Simulation summary

With r²SCAN+rVV10 shifted to the HSE06 gap, we obtain for Rb2CaCd2S4 [C2/m] an absorption threshold for vertical transitions at α = 1 μm⁻¹ of 3.02 eV, a calculated onset–gap separation (E_onset − E_gap) of 0.19 eV, an absorption threshold for vertical transitions at α = 10 μm⁻¹ of 4.20 eV, a linear absorption coefficient (direct transitions, 589 nm) of 0.00 per μm and a photovoltaic efficiency limit of a 0.5 μm film from direct optical transitions of 4.8 %.
With r²SCAN+rVV10, we obtain for C4H18Ca2Cl4O8 [No. 14] a n(H 1s) per atom summed over filled states of 0.5, a H 1s-band center vs. VBM (occupied states) of -5.63 eV, a n(C 2p) per atom summed over filled states of 2.6, a C 2p-band center vs. VBM (occupied states) of -4.79 eV, a n(O 2p) per atom summed over filled states of 4.9 and an O 2p-band center vs. VBM (occupied states) of -3.78 eV.
Calculations on BaGe2O5 [No. 15] with r²SCAN yield an energy separation to the next conduction band at the CBM of 0.84 eV, a minimum splitting between the top two valence bands near the VBM of 0.00 eV, an effective hole mass m_h* along the direction of smallest mass of 2.38 m0, a hole effective mass in the heaviest direction of 42.15 m0, a depth of the highest opposite-spin valence state below the valence band maximum of 0.00 eV and a vertical energy spacing from the valence band edge to the next band below of 0.04 eV.
With r²SCAN, we obtain for GeMgPt6 [No. 123] a N(E_F) including spin-orbit coupling of 0.66 per eV per atom.
Calculations on a F–N defect pair (F_i–N_C) in 4H-CSi with HSE yield a binding energy of the complex (positive means attraction) for p-type limit, E_F = E_v of -0.18 eV, a binding energy of the complex (positive means attraction) for E_F = E_v + E_g/2 of 0.88 eV, a binding energy of the complex (positive means attraction) for n-type limit, E_F = E_c of 0.88 eV and a binding energy of the complex (positive means attraction) for neutral defects of 4.02 eV.
With r²SCAN, we obtain for Ba12BiPd6 [No. 204] a net spin moment of 0.0 μB/atom.
Calculations on AlB4P4Sb [No. 82] with r²SCAN yield a mass density of 3.650 g/cm³, an average nearest-neighbor distance of 2.052 angstrom, a cell length a of 7.664 angstrom, a c-axis lattice parameter of 4.893 angstrom and a ⟨d_NN⟩ (Al site, 4-fold coordination) of 2.319 angstrom.
Calculations on NbNi5Pt6 [No. 65] with r²SCAN with spin–orbit coupling yield a MAE per unit volume of 1.65 MJ/m³, a magnetocrystalline anisotropy (MCA) of 0.34 meV per magnetic atom, a magnetic anisotropy field H_K of 13 T, a magnetic hardness parameter of 4.46, a theoretical (BH)_max of 21 kJ/m³ and a spin magnetisation of 0.32 T.